Computed values

triclinic C$_{5}$H$_{5}$O$_{3}$N (P$\bar{1}$) by r2SCAN+rVV10 -> Bader volume averaged over C sites 8.6 Å3, Bader volume averaged over H sites 4.8 Å3, Bader volume averaged over O sites 15.1 Å3, Bader volume averaged over N sites 13.9 Å3